Calculations on ZrAt$_{2}$Cl (Cmcm) with r2SCAN+rVV10 yield an interband ε$_{2}$ at 0.5 eV of 1.9, an interband ε$_{2}$ at 0.75 eV of 1.5, an interband ε$_{2}$ at 1 eV of 0.61, an interband ε$_{2}$ at 1.25 eV of 0.35, an interband ε$_{2}$ at 1.5 eV of 0.24 and an interband ε$_{2}$ at 2 eV of 0.41.
With DFT-r2SCAN, we obtain for Ni4Pt5Ag (P4/mmm) an interband ε$_{2}$ at 0.5 eV of 94, an interband ε$_{2}$ at 0.75 eV of 58, an interband ε$_{2}$ at 1 eV of 43, an interband ε$_{2}$ at 1.25 eV of 34, an interband ε$_{2}$ at 1.5 eV of 30 and an interband ε$_{2}$ at 2 eV of 20.